DFT results

According to RPBE+D3+U, a free-standing 2D crystal of ZnCl2 (space group R-3m) (2 ML) has a cleaving energy of 0.19 J/m2.

At the DFT-LDA level, a free-standing 2D crystal of Ti2CTe2 (space group I4/mmm) (2 ML) shows a cleaving energy of 0.28 J/m2.

According to PBE+D3(BJ), a free-standing 2D crystal of Bi2MnTe4 (space group R-3m) (2 ML) has a cleaving energy of 0.45 J/m2.

According to PBE+D3(BJ), a free-standing 2D crystal of SnNbS4 (space group P2/m) (2 ML) has a cleaving energy of 0.42 J/m2.

According to PBE+D3(BJ), a free-standing 2D crystal of AgP2BiSe6 (space group R-3) (2 ML) has a cleaving energy of 0.38 J/m2.

At the optB88-vdW level, a free-standing 2D crystal of TaS2 (space group R-3m) (2 ML) (remark: doubtful: it includes the strain energy of another functional's geometry) shows a cleaving energy of 0.39 J/m2.

At the PET-OMAD-S+D3(BJ) (machine-learned potential) level, a free-standing 2D crystal of gamma-InSe (2 ML) shows a cleaving energy of 0.52 J/m2.

At the PET-OMat-S+D3(BJ) (machine-learned potential) level, a free-standing 2D crystal of Sn2HfSe6 (space group C2/m) (2 ML) shows a cleaving energy of 0.39 J/m2.